Computed values

crystal, space group, case, functional, remark, result
hexagonal Laves phase PuOs2, -, -, r2SCAN meta-GGA, -, "intraband plasma frequency 2.91 eV; Fermi velocity vF (rms) 2.16 ×10⁵ m/s; electrical resistivity times electron MFP 15.0 ×10⁻¹⁶ Ω m²; minimum plasma frequency 2.62 eV; ωp,max 3.40 eV; resistivity × MFP along the best axis 12.0 ×10⁻¹⁶ Ω m²"
Cu1 S5 Sb2 Sc1, "Cmc21, No. 36", "Sc monovacancy (V(Sc)), in the growth that favours it most", r2SCAN+rVV10 with HSE06 band edges, further charges may be stable, E_form (EF at midgap) 1.34 eV
GaHfNbO6, I-4, "gap: HSE06, wavelength: 196, period: 102, width: 30, height: 152", "Meep, on r2SCAN with the gap of HSE06", a lower bound, wire-grid polarizer extinction ratio at 196 nm 64.6 dB
RbV5Se8, C2/m, -, r2SCAN+rVV10, the magnetic order is undecided, magnetization M 0.14 Bohr magnetons per atom
B2 O6 Pb1 Sr1, "R-3, No. 148", +3% biaxial strain in the (0001) plane, HSE06 hybrid DFT, -, ε⊥ (normal to the (0001) plane) -3.597 %
C15H18N2O2, "P1, No. 1", -, r2SCAN+rVV10, -, average volume of carbon atoms by Bader partitioning 9.3 Å3; average volume of hydrogen atoms by Bader partitioning 6.2 Å3; average volume of oxygen atoms by Bader partitioning 16.6 Å3; average volume of nitrogen atoms by Bader partitioning 13.2 Å3
F12 Fr2 Li1 Pd3, "R-3m, No. 166", -, r2SCAN shifted to the HSE06 gap, -, "theoretical absorption edge offset above Eg 0.21 eV; direct-transition absorption onset at α = 10 × 10⁴ cm⁻¹ 2.56 eV; optical absorption coefficient for vertical transitions at a wavelength of 589 nm 0.00 per μm; ideal solar cell efficiency η (thickness L = 0.5 μm, direct absorption) 14.5 %"
Ga2 S1 Se1, "P2/m, No. 10", "2D sheet, 2 layers", r2SCAN+D3(BJ), -, CBM depth below vacuum 3.72 eV
P2 Sc4 Se1, "R-3m, No. 166", -, r2SCAN meta-GGA, -, average Bader charge of Sc 1.35 e; average Bader charge of P -1.99 e; average Bader charge of Se -1.40 e
RhTeS2, C2/m, +0.8% biaxial strain in the (001) plane, HISS, -, theoretical Eg 0.00 eV
Cd1 Sb4 Sn2 Zn1, "I-4, No. 82", -, Boltzmann equation in r2SCAN+rVV10, -, r2SCAN BTE coherent share of κ_lat at 300 K 1.11 %; mean fractional phonon linewidth at T = 300 K from r²SCAN Boltzmann transport calculations 1.18 %
Ga1 Hf2 Zn1, "P4/mmm, No. 123", -, r2SCAN meta-GGA, -, Hf-5d N(EF) per eV per Hf atom 1.02; Zn-3d N(EF) per eV per Zn atom 0.013; Ga-4s N(EF) per eV per Ga atom 0.013; Ga-4p N(EF) per eV per Ga atom 0.24
niobium diantimonide, "I4/mcm, No. 140", -, r2SCAN meta-GGA, -, niobium 4d occupation number per atom 4.5; centroid of the occupied Nb 4d PDOS (EF = 0) -2.69 eV; antimony 5s occupation number per atom 1.6; centroid of the occupied Sb 5s PDOS (EF = 0) -9.93 eV; antimony 5p occupation number per atom 3.3; centroid of the occupied Sb 5p PDOS (EF = 0) -3.66 eV
Co3 O13 P3 Sr1, "P21/m, No. 11", -, r2SCAN+U shifted to the HSE06 gap, -, n(0) 1.99; clamped-ion dielectric permittivity ε(∞) 3.95; real refractive index (589 nm) 2.16; Δn (long-wavelength limit) 0.073; birefringence at a wavelength of 589 nm 0.178; direct-transition absorption onset at α = 1 × 10⁴ cm⁻¹ 2.41 eV
Bi1 In1 Te2 (11-20), "R3m, No. 160", 8.8 Å film, GGA-PBEsol, -, theoretical Eg 0.63 eV
Al2 Na7 Sb5, "P21/m, No. 11", antimony-121 Mössbauer spectra, r2SCAN+rVV10, -, site-averaged isomer shift δIS (rel. to InSb) 0.67 mm/s